| crystal | space group | functional | result |
|---|---|---|---|
| YHfF7 | Cmcm | DFT-r2SCAN | unit cell volume (36 atoms) 527.8 Å³ |
| tetragonal CsBaRh$_4$Ge$_4$ | P4/mmm, No. 123 | DFT-r2SCAN | unit cell volume 232.1 Å³; number of atoms in the cell 10; volume per atom 23.21 Å³ |
| tetragonal CaZn$_2$Ag$_2$ | I4/mmm, No. 139 | DFT-r2SCAN | unit cell volume (10 atoms) 199.9 Å³ |
| tetragonal Ti$_3$Pt$_4$Bi$_4$ | I$\bar{4}$2m, No. 121 | DFT-PBEsol | unit cell volume 494.0 Å³; number of formula units Z 2 |
| cubic SrYMg$_4$ | F$\bar{4}$3m, No. 216 | DFT-r2SCAN | unit cell volume (Z = 4) 680.6 Å³ |
| rhombohedral ScBe$_5$C$_3$F | R3m, No. 160 | DFT-PBEsol | unit cell volume (hexagonal axes, 30 atoms) 245.7 Å³ |
| PrBi2O4Br | P4/mmm | DFT-HSE06 | unit cell volume (Z = 1) 146.4 Å³; volume per atom 18.30 Å³ |
| orthorhombic BSe | Fmm2, No. 42 | r²SCAN+D3(BJ) | unit cell volume (Z = 8) 262.5 Å³ |